r²SCAN + spin-orbit coupling predicts that electrons in the conduction band of In₂GeTe (space group I4̄2d) (remark: The undoped crystal's own electrons and holes change the coefficient by 10 μV/K or more up to 10¹⁸ per cm³ at 600 K and up to 10¹⁸ at 900 K, and the second set's often at heavier doping and lower temperature too. Those values hang on the gap, and on giving electrons and holes the same relaxation time. r2SCAN usually makes a gap too narrow. HSE06 gives these bands a gap of 0.36 eV) has a max. power factor/τ (T = 300 K) of 0.44 ×10¹⁰ W/(m K² s), a max. power factor/τ (T = 600 K) of 1.6 ×10¹⁰ W/(m K² s) and a max. power factor/τ (T = 900 K) of 4.4 ×10¹⁰ W/(m K² s).
r²SCAN+rVV10 with HSE06 band edges gives Mg replacing Ga (Mg_Ga) in GaCdSbS (space group R3m) (in the growth that favours it most) a formation energy E_f of the defect with charge 0 for a Fermi level at the top of the valence band of 1.99 eV and a formation energy E_f of the defect with charge -1 for a Fermi level at the top of the valence band of 2.02 eV.
r²SCAN+rVV10 gives BaAu2Bi4 (space group P42/mnm) a density of states at the Fermi level of 0.47 per eV per atom.
r2SCAN meta-GGA predicts that a-Fe–Zr–Ga–P (65 at.% Fe, 8 at.% Zr, 6 at.% Ga and 21 at.% P) (remark: a learned potential made the glass) has a volumetric mass density of 6.994 g/cm^3 and a formation energy E_f of -0.242 eV/atom.
r²SCAN+U predicts that W₂TiO₆ (space group Fdd2) has a ρ_calc of 7.49 g/cm^3 and an energy above the lowest-energy combination of other phases of 137 meV atom⁻¹.
r2SCAN meta-GGA gives Ni₆Ti₂Zr (space group P1̄) an Im ε_inter at ħω = 0.5 eV of 56, an Im ε_inter at ħω = 0.75 eV of 30, an Im ε_inter at ħω = 1 eV of 17, an Im ε_inter at ħω = 1.25 eV of 16, an Im ε_inter at ħω = 1.5 eV of 16 and an Im ε_inter at ħω = 2 eV of 19.
r2SCAN meta-GGA predicts that Sn₃AlAu₄Sr₂ (space group P4̄m2) has a bare Drude plasma energy of 5.34 eV, a minimum unscreened plasma energy over polarizations of 5.15 eV, a lowest plasmon energy ħω_pl of 12.08 eV, a localised surface plasmon Q factor (−ε1/ε2) for 633 nm light of 0.13, a solar energy absorption of an opaque layer of 38 % and a visible light transmittance of a 10 nm film of 28 %.
SCAN+rVV10 predicts that the (110) facet of Mo₃Ti (space group Fm3̄m) (8.8 Å film) has a near-Fermi-level density of states (DOS, window half-width ≈ 0.2 eV) of 0.934 states/eV per atom.
r2SCAN meta-GGA gives ZnLi₂SiO₄ (space group Pmn2₁) an average phonon frequency of the Li atoms of 442 cm-1, an average phonon frequency of the Zn atoms of 187 cm-1, an average phonon frequency of the Si atoms of 583 cm-1 and an average phonon frequency of the O atoms of 499 cm-1.
r2SCAN meta-GGA predicts that InPtTb (space group P6̄2m) has a plasma energy ħω_p along a of 3.1 eV and a ħω_p,c of 5.0 eV.
r²SCAN+rVV10 gives RbK4Br5 (space group I4/mmm) an electron effective mass mn* (density of states) of 0.38 mₑ, an effective conduction band density of states (300 K) of 5.9e+18 cm^-3, an energy separation to the next conduction band of 0.58 eV, a hole mass of 3.6 mₑ, a valence-band density-of-states effective mass of 5.8 mₑ and an effective density of states at the valence band edge at room temperature of 3.5e+20 cm^-3.
r2SCAN meta-GGA predicts that the (111) facet of Sb₂O₃ (space group Fd3̄m) has a H adsorption energy at an anion site of 1.54 eV.
r²SCAN+rVV10 predicts that Rb3I2Cl (space group P-3m1) has an in-plane (ab) hole effective mass of 2.1 mₑ.
HSE06 with r²SCAN's spin-orbit shift gives a bilayer with WSeS on top of In2Se3-tet a theoretical bandgap of In₂Se₃-tet of 1.50 eV and a theoretical bandgap of WSeS of 1.90 eV.
r2SCAN meta-GGA predicts that InPd₄La₂P₃ (space group P4̄m2) has a Fermi-level DOS projected onto La 5d orbitals (per eV per La atom) of 0.27, a Fermi-level DOS projected onto La 4f orbitals (per eV per La atom) of 0.062, a Fermi-level DOS projected onto Pd 4d orbitals (per eV per Pd atom) of 0.23, a Fermi-level DOS projected onto In 5s orbitals (per eV per In atom) of 0.070, a Fermi-level DOS projected onto In 5p orbitals (per eV per In atom) of 0.26 and a Fermi-level DOS projected onto P 3p orbitals (per eV per P atom) of 0.28.
r²SCAN+rVV10 predicts that S₂₄PBr₃ (space group R3m) has a theoretical minimum direct energy gap of 2.58 eV.
r²SCANh gives TiCaGe₂O₇ (space group C2) (+1% biaxial strain in the (001) plane) a theoretical band gap Eg of 4.57 eV.
r²SCAN+rVV10 predicts that the (010) facet of NiScNd (space group Pnma) (no spin) has a WF of 3.28 eV.
r2SCAN meta-GGA predicts that a neutral vacancy on the Se sublattice (V_Se) in YAsSe (space group Pnma) (Se-rich) has an energy of formation with atoms fixed at their unrelaxed positions of 4.45 eV and a total moment difference (final − initial) of 0.0 Bohr magnetons.
r2SCAN meta-GGA predicts that ZrRu4Zn2Ge (space group P4/mmm) has a real part of the dielectric constant at a wavelength of 633 nm of 2.1 and an optical dielectric constant (imaginary part, 633 nm) of 13.
r2SCAN meta-GGA gives the 121Sb Mössbauer spectrum of Nb2AlSb3 (space group P-4m2) a ⟨δ⟩ relative to InSb of 1.18 mm/s.
r2SCAN meta-GGA gives a random alloy of Sn0.619Zr0.381O2 (space group P42/mnm) an average Sn–O bond length of 2.07 Å and an average Zr–O bond length of 2.10 Å.
r²SCAN+rVV10 predicts that Ti4ZrS5Se5 (space group P3m1) has a softest optical mode frequency at q = 0 (negative if unstable) of 16.76 cm-1.
HSE06 hybrid DFT predicts that Be on In's site next to C on P's site in zinc-blende InP (space group F-43m) (remark: Be_In–C_P(+3) has rearranged away from the named sites; shallow levels aren't counted) has a highest charge state in which the defect is stable of 3 e.